marcasite-type OsP<sub>2</sub> was studied in r2SCAN, where its m<sub>h</sub>* (∥ b) equals 0.66 mₑ, its m<sub>h</sub>* (∥ a) equals 1.1 mₑ and its hole eff. mass (c direction) equals 1.1 mₑ.

K1 Mn1 O4 (space group Pnma) was studied in r2SCAN, where its m<sub>h</sub>* (∥ b) equals 2.8 mₑ, its hole eff. mass (c direction) equals 7.6 mₑ and its m<sub>h</sub>* (∥ a) equals 29 mₑ.

Within r2SCAN+rVV10, FrLi3Te2 (space group C2/m) is found to have an effective hole mass along a direction tilted 3° from the normal to the a–b plane of 0.52 mₑ, a m<sub>h</sub>* (∥ b) of 2.3 mₑ and an effective mass of holes at 3° to the a-axis of 2.8 mₑ.

Within r2SCAN, O7 P2 Zr1 (space group P2<sub>1</sub>/c) is found to have an effective mass of holes at 4° to the a-axis of 2.1 mₑ, an effective hole mass along a direction tilted 4° from the normal to the a–b plane of 5.9 mₑ and a m<sub>h</sub>* (∥ b) of 11 mₑ.

Within r2SCAN, Cd1 F1 H1 O1 (space group P2<sub>1</sub>2<sub>1</sub>2<sub>1</sub>) is found to have a hole eff. mass (c direction) of 2.9 mₑ, a m<sub>h</sub>* (∥ b) of 4.0 mₑ and a m<sub>h</sub>* (∥ a) of 4.5 mₑ.

Cr1 F8 Ga1 Na2 (space group Cmmm) was studied in r2SCAN+U, where its m<sub>h</sub>* (∥ a) equals 31 mₑ.

C<sub>26</sub>H<sub>34</sub>Cl<sub>4</sub>NOPPd (space group P1) was studied in r2SCAN+rVV10, where its effective mass of holes at 9° to the a-axis equals 38 mₑ.

C<sub>4</sub>H<sub>16</sub>CaCl<sub>2</sub>N<sub>8</sub>O<sub>4</sub> (space group P2<sub>1</sub>/c) was studied in r2SCAN+rVV10, where its hole effective mass m<sub>h</sub>* at 12° to the [101] axis equals 4.0 mₑ, its hole effective mass m<sub>h</sub>* at 8° to the [10−1] axis equals 8.1 mₑ and its m<sub>h</sub>* (∥ b) equals 19 mₑ.

K2LiCoCl6 (space group P-3m1) was studied in r2SCAN+U+rVV10, where its hole effective mass in the ab plane equals 1.4 mₑ and its hole eff. mass (c direction) equals 3.2 mₑ.

In1 O6 Sb1 Zn2 (space group C2/c) was studied in r2SCAN, where its m<sub>h</sub>* (∥ b) equals 1.4 mₑ, its effective hole mass along a direction tilted 3° from the normal to the a–b plane equals 3.5 mₑ and its effective mass of holes at 3° to the a-axis equals 8.8 mₑ.

O4 Rh2 Sr1 (space group Pnma) was studied in r2SCAN, where its m<sub>h</sub>* (∥ b) equals 4.3 mₑ, its hole eff. mass (c direction) equals 5.3 mₑ and its m<sub>h</sub>* (∥ a) equals 11 mₑ.

Y2HgO4 (space group C2/m) was studied in r2SCAN, where its effective hole mass along a direction tilted 14° from the normal to the b–c plane equals 2.1 mₑ, its hole effective mass at 14° from the c axis equals 3.9 mₑ and its m<sub>h</sub>* (∥ b) equals 4.7 mₑ.

Within r2SCAN, Cd1 Pb1 Rb2 (space group Cmcm) is found to have a m<sub>h</sub>* (∥ a) of 0.60 mₑ, a hole eff. mass (c direction) of 1.3 mₑ and a m<sub>h</sub>* (∥ b) of 3.1 mₑ.

Within r2SCAN+rVV10, Cd1 Cs2 Mg1 P2 (space group P-4m2) is found to have a hole effective mass in the ab plane of 0.48 mₑ and a hole eff. mass (c direction) of 7.0 mₑ.

Within r2SCAN, HgZnS2 (space group Pmn21) is found to have a m<sub>h</sub>* (∥ a) of 0.24 mₑ, a hole eff. mass (c direction) of 1.9 mₑ and a m<sub>h</sub>* (∥ b) of 1.9 mₑ.

BiAsO4 (space group I41/amd) was studied in r2SCAN, where its hole effective mass in the ab plane equals 0.67 mₑ and its hole eff. mass (c direction) equals 5.5 mₑ.